Simulation summary

## B4CoFe2Pt (Pm, monoclinic)
DFT-PBEsol results
cell volume: 66.88 Å³
number of atoms in the cell: 8

## CuAu-type BiNa
DFT-r2SCAN results
cell volume: 56.50 Å³
number of atoms in the cell: 2

## MnO5V3 (P21/m, monoclinic)
r2SCAN+U results
cell volume: 181.4 Å³
number of atoms in the cell: 18
volume per atom: 10.08 Å³

## Mo2O3(PO4)2 (P21/m)
DFT-r2SCAN results
cell volume: 799.2 Å³
number of atoms in the cell: 60

## cobalt (Co) (Pm-3n, cubic)
DFT-HSE06 results
cell volume (8 atoms): 94.29 Å³

## wurtzite-derived cadmium germanium nitride
DFT-r2SCAN results
cell volume (16 atoms): 209.9 Å³

## Cu2Hg2Se5Sn (C2, monoclinic)
r2SCAN+rVV10 results
cell volume (20 atoms): 503.6 Å³
volume per atom: 25.18 Å³

## NbV2As (Cmcm)
DFT-r2SCAN results
cell volume (Z = 4): 239.7 Å³
volume per atom: 14.98 Å³

## MgZrO3 (Pnma)
DFT-r2SCAN results
cell volume (20 atoms): 229.1 Å³

## In2RbSe2Tl (P-1, triclinic)
WC results
cell volume: 369.8 Å³
number of atoms in the cell: 12

## boron sulfide (B2S3) (Cc, monoclinic)
DFT-r2SCAN results
cell volume (20 atoms): 285.0 Å³

## LiV4O8 (I-4m2)
r2SCAN+U results
cell volume (Z = 4): 563.2 Å³

## AuS4ScSn (Imma, orthorhombic)
PET-OMat-S (machine-learned potential) results
cell volume (Z = 4): 628.6 Å³

## Mn3NbO24P6 (R3, rhombohedral)
DFT-r2SCAN results
cell volume (hexagonal axes, 102 atoms): 1266 Å³
volume per atom: 12.41 Å³

## RbI3 (Pnma)
r2SCAN+rVV10 results
cell volume: 685.4 Å³
number of atoms in the cell: 16

## Ag4Mg3O8Te (R-3m, rhombohedral)
DFT-r2SCAN results
cell volume (hexagonal axes, Z = 3): 615.8 Å³
volume per atom: 12.83 Å³

## rubidium hexafluorozirconate (Rb2ZrF6) (P-3m1, trigonal)
DFT-PBE results
cell volume: 168.1 Å³
number of formula units Z: 1

## Al2CaIn2SrTe8 (P422, tetragonal)
DFT-HSE06 results
cell volume: 482.7 Å³
number of formula units Z: 1
volume per atom: 34.48 Å³

## B4Ru4Sc (I41/acd, tetragonal)
DFT-r2SCAN results
cell volume (Z = 8): 804.2 Å³
volume per atom: 11.17 Å³

## ordered AlP0.6Sb0.4 (Imm2, orthorhombic)
DFT-PBEsol results
cell volume: 470.9 Å³
number of atoms in the cell: 20

## AlGaO3 (R32, rhombohedral)
DFT-r2SCAN results
cell volume (hexagonal axes): 272.8 Å³
number of formula units Z: 6
volume per atom: 9.095 Å³

## AgK2Rb3Sb2 (R-3m, rhombohedral)
revPBE0 results
cell volume (hexagonal axes, 24 atoms): 997.8 Å³
volume per atom: 41.58 Å³

## NbSi8TiV2 (Pmm2, orthorhombic)
DFT-r2SCAN results
cell volume: 164.7 Å³
number of atoms in the cell: 12

## Pd2YZr (Amm2, orthorhombic)
DFT-PBEsol results
cell volume: 159.1 Å³
number of formula units Z: 2

## MnV3S6 (P6322)
DFT-r2SCAN results
cell volume: 339.2 Å³
number of formula units Z: 2

## ordered AuAl0.25Ga0.75Te2 (P1, triclinic)
DFT-PBEsol results
cell volume: 472.2 Å³
number of atoms in the cell: 16

## La3TcO7 (Cmcm)
DFT-r2SCAN results
cell volume (Z = 4): 640.6 Å³
volume per atom: 14.56 Å³

## C2CuK (P4/mmm, tetragonal)
DFT-r2SCAN results
cell volume (Z = 1): 89.05 Å³

## ordered NbReS2.5Te1.5 (P3m1, trigonal)
r2SCAN+D3(BJ) results
cell volume: 247.2 Å³
number of atoms in the cell: 12

## gamma′-Ni3Al (Pm-3m)
DFT-PBEsol results
cell volume (Z = 1): 43.59 Å³
volume per atom: 10.90 Å³

## O4SnZr (I41/a, tetragonal)
r2SCAN+rVV10 results
cell volume: 272.9 Å³
number of formula units Z: 4

## LuWN3 (R3c)
SevenNet-0 (machine-learned potential) results
cell volume (hexagonal axes, Z = 6): 371.8 Å³
volume per atom: 12.39 Å³